Calculated properties

formula	symmetry	system	method	remark	result	expt.
Sc4TiAs5	I4/m	-	r2SCAN meta-GGA	-	Sc 3d PDOS at E_F (states/eV/Sc atom) 0.27; Ti 3d PDOS at E_F (states/eV/Ti atom) 1.20; As 4s PDOS at E_F (states/eV/As atom) 0.002; As 4p PDOS at E_F (states/eV/As atom) 0.088	-
SrCo6S8	R-3	-	r2SCAN meta-GGA	-	Sr 4d PDOS at E_F (states/eV/Sr atom) 0.068; Co 3d PDOS at E_F (states/eV/Co atom) 0.90; S 3p PDOS at E_F (states/eV/S atom) 0.24	-
CaSnS₂	P2₁/m, #11	holes	HSE06 + SOC	-	Seebeck coefficient S at T = 300 K and doping concentration 1e+18 cm⁻³ 370 uV/K; Seebeck coefficient S at T = 300 K and doping concentration 1e+19 cm⁻³ 174 uV/K; Seebeck coefficient S at T = 300 K and doping concentration 1e+20 cm⁻³ 32 uV/K	-
Ag8GeS6	Pna21	-	r2SCAN0	-	calculated band gap E_g 2.45 eV	band gap 1.4 eV (single crystal)
TeSe₃O	P1, #1	biaxially strained by +3% in the (001) plane, cell otherwise fixed	DFT (PBEsol)	-	electron band mass 0.69 m_0	-
La₂Pd₆B	R-3m, #166	-	DFT (PBEsol)	-	near-Fermi-level density of states (DOS, window half-width ≈ 0.2 eV) 0.319 states/eV per atom	-
Rb₄PrHo₃Se₈	R-3m, #166	-	r2SCAN+rVV10	-	Ho–Se nearest-neighbor distance 2.87 Å; Pr–Se nearest-neighbor distance 2.97 Å; Rb–Se nearest-neighbor distance 3.35 Å	-
glassy C₇₇Si₂₃ (2.525 g/cc)	-	-	r2SCAN+rVV10	a learned potential made the glass	Young's modulus 235 GPa; mean bond distance 1.692 Å; formation energy 0.533 eV/atom; p -0.33 GPa	-
Mg7Au	Fm-3m	-	r2SCAN meta-GGA	-	Mg–Au nearest-neighbor distance 3.08 Å; shortest Mg–Mg bond length 3.08 Å	-
FeNi₆Sn	P-6m2, #187	-	r2SCAN meta-GGA	-	magnetic polarization J 0.75 T; spin polarization at the Fermi level -56 %	-
Cs₂NaTlF₆	Fm-3m, #225	electrons in the conduction band	HSE06 + SOC	-	highest power factor normalised by the relaxation time at 300 K 3.4 ×10¹⁰ W/(m K² s); highest power factor normalised by the relaxation time at 600 K 9.0 ×10¹⁰ W/(m K² s); highest power factor normalised by the relaxation time at 900 K 15 ×10¹⁰ W/(m K² s)	-
Sr₂FeO₃S	P4/nmm, #129	-	r2SCAN meta-GGA	-	Fe magnetic moment 3.25 Bohr magnetons; S magnetic moment -0.05 Bohr magnetons	-
Sc₂Pt₂SbAs	Pm, #6	-	r2SCAN meta-GGA	-	bulk modulus B 126 GPa	-
La₁₂Ru₃In₂	I4/mmm, #139	-	r2SCAN meta-GGA	-	EFG V_zz (In) 6.37 ×10²¹ V/m²; electric field gradient asymmetry η at the indium nucleus 0.99; size of the In NMR quadrupolar coupling C_Q 119 MHz; highest In NQR frequency 18.2 MHz	-
Pm-3m ScAl3(110) on Pmc21 AlInN2(100) [wurtzite (11-20)]	-	-	r2SCAN+rVV10 with HSE06 band edges	this method failed a lab check: a barrier's change between two metals on one substrate	n-type SBH 0.53 eV; p-type SBH 1.98 eV	-
Ca3Al2P4	C2/c	holes	HSE06 + SOC	-	Seebeck coefficient S at T = 600 K and doping concentration 1e+18 cm⁻³ 496 uV/K; Seebeck coefficient S at T = 600 K and doping concentration 1e+19 cm⁻³ 301 uV/K; Seebeck coefficient S at T = 600 K and doping concentration 1e+20 cm⁻³ 131 uV/K; Seebeck coefficient S at T = 600 K and doping concentration 1e+21 cm⁻³ 44 uV/K	-
B1 sodium chloride	-	-	revPBE	-	electronic contribution to the dielectric constant 2.38	electronic permittivity 2.25 (cubic)
KNaMgTe₂	I-4m2, #119	-	PET-OMat-S (machine-learned potential)	-	average volume per atom 34.9 A^3/atom	-
BaCdPF	P4/nmm	-	r2SCAN + SOC	-	spin splitting of the valence band 0.00 meV; valence-band spin-splitting constant 0.00 eV Å; spin-orbit-induced spin splitting in the conduction band 0.00 meV; spin-splitting parameter α of the conduction band 0.00 eV Å	-
CaMgAgZn	F-43m, #216	-	r2SCAN meta-GGA	-	Ca–Ag nearest-neighbor distance 3.02 Å; Mg–Ag nearest-neighbor distance 3.02 Å; Mg–Zn nearest-neighbor distance 3.02 Å	-
amorphous In2O3	-	Pd on In's site, mean over sites, Fermi level at the valence band's top, against fcc Pd and tetragonal In	r2SCAN meta-GGA	the same calculation in HSE06 failed its lab check; a learned potential made the glass	formation energy for q = +1 2.94 eV; formation energy for q = 0 3.99 eV; formation energy for q = -1 5.31 eV	-
Sr₂Ni(SeO₃)₂Cl₂	P2₁/c, #14	-	r2SCAN+U and HSE06	-	wavenumber of the highest-lying longitudinal polar phonon 854 cm⁻¹	-
Na₂PdO₂	Immm, #71	fluorine substitutional on oxygen	r2SCAN with HSE06 band edges	-	E_ZPL (electron capture, initial charge +1) 1.67 eV; reorganization energy for electron capture by the q = +1 defect 0.59 eV; mean energy of the phonons coupled to electron capture by a center of charge +1 48 meV; Huang–Rhys factor (lower bound) for electron capture in the +1 charge state 12.3; classical electron capture barrier for charge state +1 0.50 eV; photoluminescence peak energy for radiative recombination of a conduction-band electron with the defect in charge state +1 1.08 eV	-
MnIrSn	F-43m	-	rev-vdW-DF2	in its own antiferromagnetic order	net magnetization 0.00 μ_B/atom	-
RbAlBr₃Cl₃	P1, #1	-	DFT (PBEsol)	-	average volume per atom 35.5 A^3/atom	-
diamond-cubic germanium	Fd-3m, #227	complex formed by substitutional tin and substitutional nitrogen	r2SCAN meta-GGA	-	lowest total energy found for defects 4.01 Å apart minus that of the nearest pair in the +1 charge state 0.46 eV; lowest total energy found for defects 4.71 Å apart minus that of the nearest pair in the +1 charge state 0.57 eV; lowest total energy found for defects 5.68 Å apart minus that of the nearest pair in the +1 charge state 0.53 eV	-
RbLiThCl₆	P-31c, #163	-	r2SCAN+rVV10	-	EFG V_zz (Cl) -2.22 ×10²¹ V/m²; electric field gradient asymmetry η at the chlorine nucleus 0.98; size of the Cl NMR quadrupolar coupling C_Q 4.38 MHz; highest Cl NQR frequency 2.51 MHz	-
Tl₂GeSe₃	P-1, #2	-	r2SCAN+rVV10	-	m_h* at 15° from [10−1] 0.46 m_0; m_h* at 9° from [101] 0.73 m_0; hole effective mass m_h* at 9° from the b* axis 6.3 m_0	-
KZn(HPO₄)(H₂PO₄)·H₂O	P-1, #2	-	r2SCAN shifted to the HSE06 gap	-	long-wavelength refractive index 1.53; electronic contribution to the dielectric constant 2.33; refractive index at a wavelength of 589 nm 1.53; long-wavelength birefringence 0.019; birefringence Δn at 589 nm 0.020; Abbe number V_d 82	-
LiSr2Ni16	R3m	-	r2SCAN meta-GGA	-	calculated band gap E_g 0.00 eV	-
Mg₂Co₂Ge	P4/mbm, #127	indium substitutional on germanium, x_In = 25%	DFT (PBEsol)	-	near-Fermi-level density of states (DOS, window half-width ≈ 0.4 eV) 0.637 states/eV per atom; total spin magnetic moment of the cell 0.000 Bohr magnetons; largest local spin magnetic moment μ_spin 0.000 Bohr magnetons	-
Fe₇Al₁₂	P-1, #2	neutral iron vacancy defect, under Fe-rich conditions, 2i site with fractional coordinates 0.25, 0.52, 0.59	r2SCAN meta-GGA	-	unrelaxed formation energy E_f 1.49 eV; change in total magnetic moment 3.2 Bohr magnetons	-